At the GGA-PBE level, Cu2HY (space group P4/nmm) shows a D_calc of 6.33 g/cm3, an E_compound − E_competing phases of 84 meV/atom, a cohesive energy of the solid of 3.69 eV atom⁻¹ and an electronic DOS g(E_F) of 0.40 per eV per atom. According to PET-MAD-S 1.6+D3(BJ) (machine-learned potential), a 2D slab of CaCdI4 (space group P2/m) (number of layers: 3) has a cleaving energy of 0.20 J/m². At the r²SCAN level, BiGaO3 (space group Cm) shows a D_calc of 8.30 g/cm3, an E_compound − E_competing phases of 27 meV/atom and a cohesive energy of the solid of 4.37 eV atom⁻¹. According to r²SCAN, half-Heusler TiPtSn (space group F-43m) has a calculated smallest valence-to-conduction band separation at the same k-point of 1.67 eV. At the r2SCANh level, F2LiO2Os (space group I41md) shows an E_form of -2.01 eV atom⁻¹. At the GGA-PBEsol level, BInN2 (space group P-4m2) shows an elastic-constant Debye temperature T_D of 648.9 K. At the r2SCAN+rVV10 level, Br5I2LaRa2 (space group P21/m) shows a lowest optic-mode frequency ω_opt,min of 25 cm^-1 and a maximum vibrational wavenumber of 176 cm^-1. At the r2SCANh level, yttrium oxyselenide (space group P-3m1) shows a net magnetic moment μ of 0.00 Bohr magnetons per atom. At the r²SCAN level, Ga12RhY4 (space group Im-3m) shows a D_calc of 6.86 g/cm3, an E_compound − E_competing phases of 14 meV/atom, a cohesive energy of the solid of 3.96 eV atom⁻¹ and an electronic DOS g(E_F) of 0.27 per eV per atom. At the r²SCAN level, sodium metathioantimonite (space group R-3m) shows an ε_inf of 8.73, a wavenumber of the lowest optical phonon at the Γ point of 18 cm^-1, an ω_max(Γ) with LO–TO splitting of 287 cm^-1 and a mean wavenumber of the polar vibrational modes of 18 cm^-1. Experimentally, unstrained BeS (ZnS type, F-43m) has a density of 2.36 g/cm³. Experimentally, unstrained BeS (sphalerite, F-43m) has a = 4.865 Å (298 K). According to GGA-PBEsol, zinc-blende beryllium monosulfide (uniaxial [111] strain of +3%) has a unit cell dimension a of 4.871 angstrom, a D_calc of 2.363 g/cm3, a nearest-neighbor distance averaged over all atoms of 2.099 angstrom, a shortest bond length from S to its first coordination sphere of 2.099 angstrom, a longest S bond length in the first coordination shell of 2.138 angstrom and a ⟨ε_⊥⟩ of -0.461 %. At the r²SCAN level, Ca5N6Si2 (space group C2/m) shows a calculated bandgap of 2.76 eV. At the r²SCAN level, CaCuFS (space group P4/nmm) shows an average volume per atom of 15.0 A^3/atom. At the r2SCAN linear response, mean field level, CsNiF4 (space group P4/mmm) shows a molecular-field Néel point from a linear-response calculation of 110 K. At the GGA-PBEsol level, the (11-20) surface of CuPt-ordered In2PAs (space group R3m) (6.3 Å film) shows a surface EA of 4.61 eV. At the HSE06@PBE level, a 2D slab of HfSSe (space group C2/m) (number of layers: 3) shows a surface ionization energy of 6.23 eV. At the DFT-LDA level, BeH2S2 (space group Fdd2) shows a TD-DFT optical penetration depth δ_p at λ = 30.4 nm of 276.3 nm, a TD-DFT optical penetration depth δ_p at λ = 58.4 nm of 17.1 nm, a TDDFT reflectance at 30.4 nm of 0.23 %, a TDDFT reflectance at 58.4 nm of 10.9 % and an absorption length ratio L_abs(30.4 nm)/L_abs(58.4 nm) of 16.2. At the r²SCAN level, CsGaSe2 (space group C2/c) shows a D_calc of 4.28 g/cm3, an E_compound − E_competing phases of 13 meV/atom and a cohesive energy of the solid of 3.31 eV atom⁻¹. At the the Bethe-Salpeter equation (on r2SCAN's bands) level, KTlCl4 (space group I41/a) shows a Bethe-Salpeter binding energy E_b of the first singlet exciton of 1.300 eV, a total oscillator strength density of the lowest-lying bright exciton of 0.29 per nm³, an oscillator strength of the first bright exciton along its strongest polarization direction of 0.4 per nm³ and an exciton singlet–triplet splitting of 376.0 meV. At the r²SCAN level, CaPd2Si2 (space group I4/mmm) shows an E_form of -0.81 eV atom⁻¹. At the GGA-PBE level, SSeZn2 (space group P-4m2) (ε_biax = -3% in the (001) plane, all other strains zero) shows an E_strain of 17.97 meV/atom and a mean in-plane stress (negative in compression) of -4.587 GPa. According to GGA-PBEsol, Cs3PtC2 (space group P-31m) has a D_calc of 4.75 g/cm3 and an electronic DOS g(E_F) of 0.22 per eV per atom. At the r²SCAN level, B3CoV (space group Cmcm) shows a solar absorptance of a flat surface of 43 %, a LSPR quality factor −ε′/ε″ (λ = 450 nm) of 0.02, a power reflection coefficient at 450 nm of 53 % and a reflectance difference between polarizations at 450 nm of 7 points. According to r²SCAN, LiLaCu2P2 (space group P-3m1) has a D_calc of 5.73 g/cm3, an E_compound − E_competing phases of -53 meV/atom, a cohesive energy of the solid of 4.26 eV atom⁻¹ and an electronic DOS g(E_F) of 0.05 per eV per atom. At the PBEsol with the coupling to phonons level, HfTaTc (space group Cmcm) shows a Sommerfeld coefficient of 8.31 mJ/(mol K²). As measured, ZnO (P63mc) has a thermal conductivity of 0.6 W/(cm K). At the PET-OMAD-S (machine-learned potential) level, zinc-blende ZnO shows an average lattice thermal conductivity at 300 K of 52.59 W/m-K and an isotopically pure lattice thermal conductivity κ_pure at 300 K, averaged over x, y and z of 58.35 W/m-K. According to r²SCAN, NdRe4Si2 (space group Cmmm) has a D_calc of 13.14 g/cm3, an E_compound − E_competing phases of 15 meV/atom and an electronic DOS g(E_F) of 0.65 per eV per atom. According to HSE, AgCaFS (space group Ibam) has a calculated bandgap of 3.05 eV. At the GGA-PBE level, B4Co4Gd (space group P42/nmc) shows a D_calc of 8.21 g/cm3, an E_compound − E_competing phases of 27 meV/atom, a cohesive energy of the solid of 5.90 eV atom⁻¹ and an electronic DOS g(E_F) of 0.70 per eV per atom. According to r²SCAN, AgErTe2 (space group P-421m) (remark: 4f levels left out) has a calculated E_gap with SO coupling of 1.02 eV. According to PET-OMAD-S (machine-learned potential), AlMgO4Sc (space group R3m) (external pressure of 2 GPa) has a softest optical mode frequency at q = 0 (negative if unstable) of 138.2 cm^-1. At the HSE06+D3 level, K2Pb2Ge2O7 (space group P-3) shows a net magnetic moment μ of 0.00 Bohr magnetons per atom.